{"compound": "amorphous La40Sr36Zr24 oxide", "method": "r2SCAN+rVV10", "remark": "a learned potential made the glass", "mean Born effective charge (BEC) on lanthanum atoms [e]": 4.00, "mean Born effective charge (BEC) on oxygen atoms [e]": -2.49, "mean Born effective charge (BEC) on strontium atoms [e]": 2.48, "mean Born effective charge (BEC) on zirconium atoms [e]": 4.57}
{"compound": "Au2Sn", "space_group": "No. 139", "system": "119Sn Mössbauer spectrum", "method": "r2SCAN meta-GGA", "Sn isomer shift δ (vs. CaSnO3 or SnO2) [mm/s]": 2.35, "Mössbauer quadrupole splitting of tin [mm/s]": 1.52, "zz component of the Sn electric-field-gradient tensor in its principal axis system [×10²¹ V/m²]": -18.3, "(Vxx − Vyy)/Vzz at the Sn site": 0.00}
{"compound": "La3Ir3Si7", "space_group": "No. 38", "method": "r2SCAN meta-GGA", "colour parameter L*": 76, "colour parameter a*": 2, "CIELAB b*": 5, "CIELAB chroma C*": 6}
{"compound": "Ba6CuAg", "space_group": "No. 163", "method": "r2SCAN meta-GGA", "ρph(300 K) along the best-conducting direction (r2SCAN) [μΩ-cm]": 113.27}
{"compound": "Pd9Si2Sb", "space_group": "No. 123", "method": "r2SCAN meta-GGA", "theoretical energy gap including spin-orbit interaction [eV]": 0.00}
{"compound": "Cs2CdMnBr6", "space_group": "No. 166", "method": "r2SCAN+U+rVV10", "atomic volume [Å3/atom]": 33}
{"compound": "CdMg2Cu2", "space_group": "No. 139", "method": "DFT (PBEsol)", "softest optical mode frequency at q = 0 (negative if unstable) [cm^-1]": 54.89}
{"compound": "wurtzite SiGe", "space_group": "P63mc", "system": "+2.4% biaxial strain in the (0001) plane", "method": "MS1", "theoretical minimum direct energy gap [eV]": 0.659}
{"compound": "β-divanadium nitride", "method": "r2SCAN meta-GGA", "minimum over directions of the phonon-limited resistivity ρ at 300 K (r2SCAN, with SOC correction if any) [μΩ-cm]": 30.49}
{"compound": "MgMoPd6", "space_group": "P4/mmm", "method": "r2SCAN meta-GGA", "unsigned quadrupole coupling constant (QCC) of Mo [MHz]": 0.761, "highest Mo NQR frequency [MHz]": 0.228}
{"compound": "YZn4Si2", "space_group": "No. 65", "method": "r2SCAN meta-GGA", "average Bader charge of Y [e]": 1.64, "average Bader charge of Zn [e]": 0.03, "average Bader charge of Si [e]": -0.88}
{"compound": "ordered PbS0.2Te0.8", "space_group": "No. 12", "method": "SevenNet-l3i5 (machine-learned potential)", "softest optical mode frequency at q = 0 (negative if unstable) [cm^-1]": 12.86}
{"compound": "MgAu5", "space_group": "C2/m", "method": "r2SCAN meta-GGA", "G [GPa]": 24.4, "Young's modulus of elasticity [GPa]": 69.1, "Poisson's ratio ν": 0.41, "density ρ [g/cc]": 16, "hydrostatic bulk modulus [GPa]": 135, "universal anisotropy index (5G_V/GR + KV/KR − 6)": 0.78}
{"compound": "Nb2Co5ZnB2", "space_group": "P4/mbm", "method": "r2SCAN meta-GGA", "Nb 4d contribution to N(EF) in states per eV per Nb atom": 0.90, "Co 3d contribution to N(EF) in states per eV per Co atom": 0.64, "Zn 3d contribution to N(EF) in states per eV per Zn atom": 0.019, "B 2p contribution to N(EF) in states per eV per B atom": 0.14}
{"compound": "MoGeSi", "space_group": "No. 22", "system": "in the unit cell of TiGeSi", "method": "TM", "theoretical Eg [eV]": 0.0}
{"compound": "MnV5Cl12", "space_group": "No. 12", "method": "r2SCAN+U+rVV10", "distance to the convex hull [meV atom⁻¹]": 1, "density ρ [g/cc]": 3.11}